Computed values

CoAgF₃ (R3̄c, #167) was studied in r²SCAN+U, where its S_vib at 50 K equals 21.0 J/(mol K), its S_vib at 100 K equals 56.0 J/(mol K), its S_vib at 200 K equals 115.0 J/(mol K), its S_vib at 298 K equals 157.5 J/(mol K), its S_vib at 600 K equals 239.5 J/(mol K) and its S_vib at 1000 K equals 302.0 J/(mol K).

Ba3SrBiO6 (R-3) was studied in r2SCAN, where its S_vib at 50 K equals 42 J/(mol K), its S_vib at 100 K equals 120 J/(mol K), its S_vib at 200 K equals 250 J/(mol K), its S_vib at 298 K equals 343 J/(mol K), its S_vib at 600 K equals 524 J/(mol K) and its S_vib at 1000 K equals 661 J/(mol K).

Mn₃Zn₂O₈ (P6₃mc, #186) was studied in r²SCAN+U, where its S_vib at 50 K equals 8 J/(mol K), its S_vib at 100 K equals 39 J/(mol K), its S_vib at 200 K equals 122 J/(mol K), its S_vib at 298 K equals 203 J/(mol K), its S_vib at 600 K equals 391 J/(mol K) and its S_vib at 1000 K equals 547 J/(mol K).

IrSnSe (P2₁/c, #14) was studied in r2SCAN, where its S_vib at 50 K equals 8.7 J/(mol K), its S_vib at 100 K equals 32.4 J/(mol K), its S_vib at 200 K equals 73.2 J/(mol K), its S_vib at 298 K equals 100.5 J/(mol K), its S_vib at 600 K equals 151.2 J/(mol K) and its S_vib at 1000 K equals 189.3 J/(mol K).

Within r2SCAN, IrRuO₄ (Cmmm, #65) is found to have a S_vib at 50 K of 3.0 J/(mol K), a S_vib at 100 K of 16.2 J/(mol K), a S_vib at 200 K of 52.2 J/(mol K), a S_vib at 298 K of 87.6 J/(mol K), a S_vib at 600 K of 172.8 J/(mol K) and a S_vib at 1000 K of 244.2 J/(mol K).

Within r²SCAN+rVV10, SnNa₄Se₄ (P4̄2₁c, #114) is found to have a S_vib at 50 K of 49.5 J/(mol K), a S_vib at 100 K of 136.8 J/(mol K), a S_vib at 200 K of 265.5 J/(mol K), a S_vib at 298 K of 350.1 J/(mol K), a S_vib at 600 K of 503.1 J/(mol K) and a S_vib at 1000 K of 617.4 J/(mol K).

PrFeGe3 (I4mm) was studied in r2SCAN, where its S_vib at 50 K equals 19.5 J/(mol K), its S_vib at 100 K equals 63.5 J/(mol K), its S_vib at 200 K equals 132.0 J/(mol K), its S_vib at 298 K equals 178.0 J/(mol K), its S_vib at 600 K equals 262.5 J/(mol K) and its S_vib at 1000 K equals 325.5 J/(mol K).

Within r2SCAN, Sn₃Zn₂O₈ (P6₃mc, #186) is found to have a S_vib at 50 K of 17 J/(mol K), a S_vib at 100 K of 62 J/(mol K), a S_vib at 200 K of 162 J/(mol K), a S_vib at 298 K of 252 J/(mol K), a S_vib at 600 K of 447 J/(mol K) and a S_vib at 1000 K of 606 J/(mol K).

Within r²SCAN+U, MoSrSiO₅ (C2/c, #15) is found to have a S_vib at 50 K of 9.6 J/(mol K), a S_vib at 100 K of 35.2 J/(mol K), a S_vib at 200 K of 93.6 J/(mol K), a S_vib at 298 K of 144.8 J/(mol K), a S_vib at 600 K of 260.0 J/(mol K) and a S_vib at 1000 K of 355.2 J/(mol K).

Within r2SCAN, GeB₃ (Imma, #74) is found to have a S_vib at 50 K of 1.6 J/(mol K), a S_vib at 100 K of 8.8 J/(mol K), a S_vib at 200 K of 27.2 J/(mol K), a S_vib at 298 K of 45.6 J/(mol K), a S_vib at 600 K of 94.8 J/(mol K) and a S_vib at 1000 K of 140.4 J/(mol K).

TaLi₅O₅ (C2/m, #12) was studied in r2SCAN, where its S_vib at 50 K equals 7 J/(mol K), its S_vib at 100 K equals 31 J/(mol K), its S_vib at 200 K equals 103 J/(mol K), its S_vib at 298 K equals 175 J/(mol K), its S_vib at 600 K equals 337 J/(mol K) and its S_vib at 1000 K equals 470 J/(mol K).

Within r2SCAN, Y2SiO5 (P21/c) is found to have a S_vib at 50 K of 7.2 J/(mol K), a S_vib at 100 K of 32.0 J/(mol K), a S_vib at 200 K of 90.4 J/(mol K), a S_vib at 298 K of 142.4 J/(mol K), a S_vib at 600 K of 256.8 J/(mol K) and a S_vib at 1000 K of 352.0 J/(mol K).

WNi₂Se₄ (I4̄2m, #121) was studied in r²SCAN+rVV10, where its S_vib at 50 K equals 42.7 J/(mol K), its S_vib at 100 K equals 102.2 J/(mol K), its S_vib at 200 K equals 194.6 J/(mol K), its S_vib at 298 K equals 257.6 J/(mol K), its S_vib at 600 K equals 375.9 J/(mol K) and its S_vib at 1000 K equals 464.1 J/(mol K).

Within r2SCAN, Ca3Zn2P4 (C2/m) is found to have a S_vib at 50 K of 18.0 J/(mol K), a S_vib at 100 K of 76.5 J/(mol K), a S_vib at 200 K of 187.2 J/(mol K), a S_vib at 298 K of 266.4 J/(mol K), a S_vib at 600 K of 415.8 J/(mol K) and a S_vib at 1000 K of 529.2 J/(mol K).

SrBiO2Cl (Cmcm) was studied in r2SCAN, where its S_vib at 50 K equals 20.0 J/(mol K), its S_vib at 100 K equals 56.0 J/(mol K), its S_vib at 200 K equals 112.5 J/(mol K), its S_vib at 298 K equals 153.5 J/(mol K), its S_vib at 600 K equals 234.0 J/(mol K) and its S_vib at 1000 K equals 296.5 J/(mol K).

Within r²SCAN+rVV10, anti-K2NiF4-type K₄OBr₂ is found to have a S_vib at 50 K of 63.0 J/(mol K), a S_vib at 100 K of 142.1 J/(mol K), a S_vib at 200 K of 244.3 J/(mol K), a S_vib at 298 K of 310.1 J/(mol K), a S_vib at 600 K of 429.1 J/(mol K) and a S_vib at 1000 K of 518.0 J/(mol K).

C₁₀H₁₆CoO₁₀ (P1̄, #2) was studied in r²SCAN+U+rVV10, where its S_vib at 50 K equals 33 J/(mol K), its S_vib at 100 K equals 107 J/(mol K), its S_vib at 200 K equals 255 J/(mol K), its S_vib at 298 K equals 388 J/(mol K), its S_vib at 600 K equals 733 J/(mol K) and its S_vib at 1000 K equals 1069 J/(mol K).

Within r2SCAN, PdBaO₃ (P6₃cm, #185) is found to have a S_vib at 50 K of 12.5 J/(mol K), a S_vib at 100 K of 35.5 J/(mol K), a S_vib at 200 K of 78.5 J/(mol K), a S_vib at 298 K of 114.0 J/(mol K), a S_vib at 600 K of 190.5 J/(mol K) and a S_vib at 1000 K of 252.0 J/(mol K).

potassium lanthanum hexacyanoferrate(II) (KLaFe(CN)6) (P3̄1c, #163) was studied in r2SCAN, where its S_vib at 50 K equals 42 J/(mol K), its S_vib at 100 K equals 110 J/(mol K), its S_vib at 200 K equals 228 J/(mol K), its S_vib at 298 K equals 324 J/(mol K), its S_vib at 600 K equals 526 J/(mol K) and its S_vib at 1000 K equals 694 J/(mol K).

ordered Sr₀.₂₅Ca₀.₇₅S (Cmmm, #65) was studied in r2SCAN, where its S_vib at 50 K equals 3.4 J/(mol K), its S_vib at 100 K equals 16.2 J/(mol K), its S_vib at 200 K equals 41.2 J/(mol K), its S_vib at 298 K equals 59.0 J/(mol K), its S_vib at 600 K equals 92.6 J/(mol K) and its S_vib at 1000 K equals 117.8 J/(mol K).

Within r2SCAN, strontium copper tungstate (Sr2CuWO6) (I4/m, #87) is found to have a S_vib at 50 K of 19 J/(mol K), a S_vib at 100 K of 68 J/(mol K), a S_vib at 200 K of 161 J/(mol K), a S_vib at 298 K of 235 J/(mol K), a S_vib at 600 K of 389 J/(mol K) and a S_vib at 1000 K of 511 J/(mol K).

hexagonal ZrO (P-62m) was studied in r2SCAN, where its S_vib at 50 K equals 1.0 J/(mol K), its S_vib at 100 K equals 6.8 J/(mol K), its S_vib at 200 K equals 22.6 J/(mol K), its S_vib at 298 K equals 37.0 J/(mol K), its S_vib at 600 K equals 67.8 J/(mol K) and its S_vib at 1000 K equals 92.2 J/(mol K).

Within r²SCAN+U, Na2Mn(SO4)2·2H2O (P21/c) is found to have a S_vib at 50 K of 28 J/(mol K), a S_vib at 100 K of 97 J/(mol K), a S_vib at 200 K of 222 J/(mol K), a S_vib at 298 K of 323 J/(mol K), a S_vib at 600 K of 555 J/(mol K) and a S_vib at 1000 K of 758 J/(mol K).

Within r²SCAN+rVV10, YTlSe₂ (R3̄m, #166) is found to have a S_vib at 50 K of 35.2 J/(mol K), a S_vib at 100 K of 80.8 J/(mol K), a S_vib at 200 K of 141.6 J/(mol K), a S_vib at 298 K of 179.6 J/(mol K), a S_vib at 600 K of 248.4 J/(mol K) and a S_vib at 1000 K of 298.8 J/(mol K).

KNaS2O7 (P-1) was studied in r2SCAN, where its S_vib at 50 K equals 29 J/(mol K), its S_vib at 100 K equals 80 J/(mol K), its S_vib at 200 K equals 167 J/(mol K), its S_vib at 298 K equals 234 J/(mol K), its S_vib at 600 K equals 383 J/(mol K) and its S_vib at 1000 K equals 509 J/(mol K).

Within r2SCAN, YGe (Pnma, #62) is found to have a S_vib at 50 K of 5.8 J/(mol K), a S_vib at 100 K of 23.0 J/(mol K), a S_vib at 200 K of 51.2 J/(mol K), a S_vib at 298 K of 69.8 J/(mol K), a S_vib at 600 K of 103.8 J/(mol K) and a S_vib at 1000 K of 129.2 J/(mol K).

Within r2SCAN, CdO (F-43m) is found to have a S_vib at 50 K of 9.0 J/(mol K), a S_vib at 100 K of 22.0 J/(mol K), a S_vib at 200 K of 42.4 J/(mol K), a S_vib at 298 K of 58.2 J/(mol K), a S_vib at 600 K of 90.2 J/(mol K) and a S_vib at 1000 K of 115.0 J/(mol K). In the lab, CdO (cubic, Fm-3m) shows a standard entropy of 55 J/(mol K).

Zn₃YN₃ (P6₃/mmc, #194) was studied in r2SCAN, where its S_vib at 50 K equals 11.2 J/(mol K), its S_vib at 100 K equals 44.1 J/(mol K), its S_vib at 200 K equals 109.2 J/(mol K), its S_vib at 298 K equals 161.7 J/(mol K), its S_vib at 600 K equals 270.9 J/(mol K) and its S_vib at 1000 K equals 357.0 J/(mol K).

Within r2SCAN, silver indium tungstate (AgInW2O8) (C2/c, #15) is found to have a S_vib at 50 K of 24 J/(mol K), a S_vib at 100 K of 76 J/(mol K), a S_vib at 200 K of 176 J/(mol K), a S_vib at 298 K of 258 J/(mol K), a S_vib at 600 K of 436 J/(mol K) and a S_vib at 1000 K of 580 J/(mol K).

Within r²SCAN+U, BaInVF6 (P3m1) is found to have a S_vib at 50 K of 44.1 J/(mol K), a S_vib at 100 K of 110.7 J/(mol K), a S_vib at 200 K of 216.9 J/(mol K), a S_vib at 298 K of 292.5 J/(mol K), a S_vib at 600 K of 440.1 J/(mol K) and a S_vib at 1000 K of 552.6 J/(mol K).

Nd3Si2S8I (C2/c) was studied in r2SCAN, where its S_vib at 50 K equals 53 J/(mol K), its S_vib at 100 K equals 150 J/(mol K), its S_vib at 200 K equals 309 J/(mol K), its S_vib at 298 K equals 427 J/(mol K), its S_vib at 600 K equals 654 J/(mol K) and its S_vib at 1000 K equals 829 J/(mol K).

Within r²SCAN+U, MnHfAs₂O₈ (I4̄m2, #119) is found to have a S_vib at 50 K of 12 J/(mol K), a S_vib at 100 K of 53 J/(mol K), a S_vib at 200 K of 148 J/(mol K), a S_vib at 298 K of 227 J/(mol K), a S_vib at 600 K of 400 J/(mol K) and a S_vib at 1000 K of 542 J/(mol K).